crystal & symmetry & functional & result \\
\hline
Sr$_{23}$Ca$_8$CuO$_{32}$ & Pmmm, #47 & r²SCAN0 & unit-cell volume (64 atoms) 1023 Å³; volume per atom 15.98 Å³ \\
CoNiGe$_4$ & R-3m, #166 & PBEsol & volume of the unit cell (hexagonal axes, 18 atoms) 266.3 Å³ \\
Si$_6$GeCSn$_4$ & C2, #5 & HSE06 & unit cell volume 541.9 Å³; number of atoms in the cell 24 \\
CsTlF$_3$ & Fm-3m, #225 & r2SCAN & unit-cell volume (40 atoms) 875.8 Å³ \\
Tl$_2$HfBr$_6$ & P4/mnc, #128 & rev-vdW-DF2 & conventional cell volume 573.1 Å³; number of formula units Z 2; volume per atom 31.84 Å³ \\
FePd & P3m1, #156 & MEAM (force field) & unit cell volume (Z = 2) 54.05 Å³ \\
L12 TiPd$_3$ & - & MEAM (force field) & cell volume V (Z = 1) 59.64 Å³; volume per atom 14.91 Å³ \\
Au5In & P-62m & LDA & unit-cell volume 103.0 Å³; number of atoms in the cell 6 \\
Ba$_2$Pt$_4$CuSb$_3$ & P-4m2, #115 & r2SCAN & unit-cell volume (Z = 1) 231.4 Å³ \\
cubic perovskite SrFeO3 & Pm-3m & PBEsol & volume of the conventional unit cell (5 atoms) 54.19 Å³ \\
SnZn2O3 & Immm & PET-OMat-S (machine-learned potential) & volume of the unit cell 149.8 Å³; number of atoms in the cell 12 \\
AgPbSbS3 & P21/c & r2SCAN & conventional cell volume (24 atoms) 582.5 Å³ \\
ZrPoTe$_2$Cl$_6$ & P2, #3 & HSE06+D3 & unit-cell volume (Z = 1) 292.2 Å³; volume per atom 29.22 Å³ \\
Tl$_4$Sr$_8$InNb$_{10}$ReO$_{40}$ & P4/m, #83 & r2SCAN & unit cell volume (Z = 1) 938.9 Å³ \\
Y$_3$Co$_3$Si$_7$ & Amm2, #38 & r2SCAN & conventional cell volume 411.6 Å³; number of atoms in the cell 26 \\
Cd2HgSe3 & I-4m2 & Stillinger-Weber (force field) & unit cell volume 334.1 Å³; number of atoms in the cell 12 \\
SrGeF & C2/m, #12 & r2SCAN & unit cell volume (12 atoms) 250.6 Å³; volume per atom 20.89 Å³ \\
MnFe & P-3m1 & PET-OMat-S (machine-learned potential) & cell volume 64.78 Å³; number of formula units Z 3; volume per atom 10.80 Å³ \\
W2S3Te & Imm2 & PBE+D3(BJ) & unit-cell volume 464.3 Å³; number of formula units Z 4 \\
ZrMoSe$_2$Te$_2$ & P3m1, #156 & LDA & volume of the unit cell (6 atoms) 136.2 Å³ \\
WPtAu & I4mm, #107 & PBEsol & unit cell volume (Z = 2) 94.37 Å³; volume per atom 15.73 Å³ \\
CsCl-type LiAg & Pm-3m & SevenNet-0 (machine-learned potential) & volume of the conventional unit cell (2 atoms) 32.29 Å³; volume per atom 16.14 Å³ \\
TiCu$_5$In$_2$ & P4/mmm, #123 & r2SCAN & unit cell volume (8 atoms) 116.0 Å³ \\
beta-quartz BeF$_2$ & - & PET-MAD-S 1.6 (machine-learned potential) & volume of the unit cell (9 atoms) 109.0 Å³ \\